First-principles data

We ran r2SCAN+D3(BJ) on ReMo3S4Te4 (Pm) and found that its cell volume V (12 atoms) is 255.7 Å³.